DFT results

Ca4SbPO in I4mm, #107 was studied in r2SCAN + SOC, where its intrinsic Seebeck coefficient at 900 K with DOS scattering equals -576 μV/K.

Within r2SCAN, YP3O9 in P21/m is found to have an occupation n_4d per Y atom of 1.1, a centre of gravity of the occupied Y 4d states with respect to the top of the valence band of -3.18 eV, an occupation n_3p per P atom of 1.1, a centre of gravity of the occupied P 3p states with respect to the top of the valence band of -5.43 eV, an occupation n_2p per O atom of 5.0 and a centre of gravity of the occupied O 2p states with respect to the top of the valence band of -2.60 eV.

PaZrTc2 in Fm-3m was studied in r2SCAN, for the best-conducting or the mean polarisation (remark: above a zero of ε1 at 1.07 eV that is too damped to count), where its first plasmon energy Ep (best-conducting or mean polarisation) equals 12.75 eV.

BaMg2As2(0001) with a Li2Te(111) overlayer was studied in r2SCAN+rVV10 with HSE06 band edges, where its valence-band edge of Li2Te above that of BaMg2As2 equals -0.978 eV and its conduction-band edge of Li2Te above that of BaMg2As2 equals 0.369 eV.